crystal & symmetry & theory & result \\
\hline
antifluorite Ir2P & - & r2SCAN & phonon free energy at 50 K 38 meV per atom; phonon free energy at 100 K 34 meV per atom; phonon free energy at 200 K 18 meV per atom; phonon free energy at 298 K -9 meV per atom; phonon free energy at 600 K -133 meV per atom; phonon free energy at 1000 K -356 meV per atom \\
Ca3Ga3TaSi2O14 & P321, no. 150 & r2SCAN & phonon free energy at 50 K 75 meV per atom; phonon free energy at 100 K 74 meV per atom; phonon free energy at 200 K 64 meV per atom; phonon free energy at 298 K 48 meV per atom; phonon free energy at 600 K -36 meV per atom; phonon free energy at 1000 K -201 meV per atom \\
Zr3ZnN & Cmcm, no. 63 & r2SCAN & phonon free energy at 50 K 42 meV per atom; phonon free energy at 100 K 40 meV per atom; phonon free energy at 200 K 25 meV per atom; phonon free energy at 298 K 1 meV per atom; phonon free energy at 600 K -114 meV per atom; phonon free energy at 1000 K -325 meV per atom \\
I-phase Cu2MoS4 & - & r2SCAN+rVV10 & phonon free energy at 50 K 42 meV per atom; phonon free energy at 100 K 39 meV per atom; phonon free energy at 200 K 24 meV per atom; phonon free energy at 298 K -2 meV per atom; phonon free energy at 600 K -120 meV per atom; phonon free energy at 1000 K -334 meV per atom \\
W3Mo & Fm-3m & r2SCAN & phonon free energy at 50 K 32 meV per atom; phonon free energy at 100 K 29 meV per atom; phonon free energy at 200 K 13 meV per atom; phonon free energy at 298 K -14 meV per atom; phonon free energy at 600 K -141 meV per atom; phonon free energy at 1000 K -368 meV per atom \\
olivine-type Li2ZnI4 & - & r2SCAN+rVV10 & phonon free energy at 50 K 20 meV per atom; phonon free energy at 100 K 12 meV per atom; phonon free energy at 200 K -17 meV per atom; phonon free energy at 298 K -58 meV per atom; phonon free energy at 600 K -228 meV per atom; phonon free energy at 1000 K -512 meV per atom \\
Ca2BiNbO6 & Cmc21, no. 36 & r2SCAN & phonon free energy at 50 K 58 meV per atom; phonon free energy at 100 K 56 meV per atom; phonon free energy at 200 K 44 meV per atom; phonon free energy at 298 K 23 meV per atom; phonon free energy at 600 K -77 meV per atom; phonon free energy at 1000 K -265 meV per atom \\
Ta4Co2N & Fd-3m & r2SCAN & phonon free energy at 50 K 40 meV per atom; phonon free energy at 100 K 37 meV per atom; phonon free energy at 200 K 21 meV per atom; phonon free energy at 298 K -5 meV per atom; phonon free energy at 600 K -126 meV per atom; phonon free energy at 1000 K -345 meV per atom \\
NiB & Pnma, no. 62 & r2SCAN & phonon free energy at 50 K 71 meV per atom; phonon free energy at 100 K 70 meV per atom; phonon free energy at 200 K 62 meV per atom; phonon free energy at 298 K 48 meV per atom; phonon free energy at 600 K -32 meV per atom; phonon free energy at 1000 K -193 meV per atom \\
ZnC6H2O4N2·2H2O & P-1, no. 2 & r2SCAN+rVV10 & phonon free energy at 50 K 178 meV per atom; phonon free energy at 100 K 177 meV per atom; phonon free energy at 200 K 171 meV per atom; phonon free energy at 298 K 161 meV per atom; phonon free energy at 600 K 108 meV per atom; phonon free energy at 1000 K -4 meV per atom \\
SrFe2(SO3)4 & P2/m, no. 10 & r2SCAN+U & phonon free energy at 50 K 78 meV per atom; phonon free energy at 100 K 76 meV per atom; phonon free energy at 200 K 67 meV per atom; phonon free energy at 298 K 51 meV per atom; phonon free energy at 600 K -32 meV per atom; phonon free energy at 1000 K -196 meV per atom \\
Na4P3 & Cmcm, no. 63 & r2SCAN & phonon free energy at 50 K 33 meV per atom; phonon free energy at 100 K 30 meV per atom; phonon free energy at 200 K 12 meV per atom; phonon free energy at 298 K -16 meV per atom; phonon free energy at 600 K -146 meV per atom; phonon free energy at 1000 K -377 meV per atom \\
Mg30CdZnO32 & P4/mmm & r2SCAN & phonon free energy at 50 K 72 meV per atom; phonon free energy at 100 K 72 meV per atom; phonon free energy at 200 K 67 meV per atom; phonon free energy at 298 K 56 meV per atom; phonon free energy at 600 K -14 meV per atom; phonon free energy at 1000 K -162 meV per atom \\
Zr3O3N2 & Cm & r2SCAN & phonon free energy at 50 K 70 meV per atom; phonon free energy at 100 K 68 meV per atom; phonon free energy at 200 K 61 meV per atom; phonon free energy at 298 K 46 meV per atom; phonon free energy at 600 K -35 meV per atom; phonon free energy at 1000 K -197 meV per atom \\
LiGeBO4 & I-4, no. 82 & r2SCAN & phonon free energy at 50 K 98 meV per atom; phonon free energy at 100 K 98 meV per atom; phonon free energy at 200 K 93 meV per atom; phonon free energy at 298 K 83 meV per atom; phonon free energy at 600 K 22 meV per atom; phonon free energy at 1000 K -110 meV per atom \\
ScOI & C2/m & r2SCAN+rVV10 & phonon free energy at 50 K 48 meV per atom; phonon free energy at 100 K 44 meV per atom; phonon free energy at 200 K 28 meV per atom; phonon free energy at 298 K 3 meV per atom; phonon free energy at 600 K -114 meV per atom; phonon free energy at 1000 K -327 meV per atom \\
Na5AmO6 & C2/m, no. 12 & r2SCAN & phonon free energy at 50 K 55 meV per atom; phonon free energy at 100 K 53 meV per atom; phonon free energy at 200 K 43 meV per atom; phonon free energy at 298 K 24 meV per atom; phonon free energy at 600 K -72 meV per atom; phonon free energy at 1000 K -256 meV per atom \\
Ca2CrNbO6 & P21/c, no. 14 & r2SCAN+U & phonon free energy at 50 K 66 meV per atom; phonon free energy at 100 K 65 meV per atom; phonon free energy at 200 K 58 meV per atom; phonon free energy at 298 K 43 meV per atom; phonon free energy at 600 K -39 meV per atom; phonon free energy at 1000 K -204 meV per atom \\
Ba3CoScO6 & R-3c, no. 167 & r2SCAN+U & phonon free energy at 50 K 55 meV per atom; phonon free energy at 100 K 52 meV per atom; phonon free energy at 200 K 41 meV per atom; phonon free energy at 298 K 22 meV per atom; phonon free energy at 600 K -77 meV per atom; phonon free energy at 1000 K -265 meV per atom \\
GaGeAsSe & P3m1 & r2SCAN+rVV10 & phonon free energy at 50 K 31 meV per atom; phonon free energy at 100 K 26 meV per atom; phonon free energy at 298 K -25 meV per atom; phonon free energy at 600 K -163 meV per atom; phonon free energy at 1000 K -406 meV per atom \\
BaInVF6 & P3m1, no. 156 & r2SCAN+U & phonon free energy at 50 K 39 meV per atom; phonon free energy at 100 K 34 meV per atom; phonon free energy at 200 K 15 meV per atom; phonon free energy at 298 K -14 meV per atom; phonon free energy at 600 K -144 meV per atom; phonon free energy at 1000 K -374 meV per atom \\
Cr3C2 & Pnma, no. 62 & r2SCAN & phonon free energy at 50 K 71 meV per atom; phonon free energy at 100 K 70 meV per atom; phonon free energy at 200 K 64 meV per atom; phonon free energy at 298 K 51 meV per atom; phonon free energy at 600 K -24 meV per atom; phonon free energy at 1000 K -179 meV per atom \\
AlRhF6 & R-3 & r2SCAN & phonon free energy at 50 K 67 meV per atom; phonon free energy at 100 K 66 meV per atom; phonon free energy at 200 K 58 meV per atom; phonon free energy at 298 K 43 meV per atom; phonon free energy at 600 K -39 meV per atom; phonon free energy at 1000 K -203 meV per atom \\
ordered Sr0.5Ca0.5F2 & I41/amd, no. 141 & r2SCAN & phonon free energy at 50 K 44 meV per atom; phonon free energy at 100 K 42 meV per atom; phonon free energy at 200 K 30 meV per atom; phonon free energy at 298 K 9 meV per atom; phonon free energy at 600 K -98 meV per atom; phonon free energy at 1000 K -298 meV per atom \\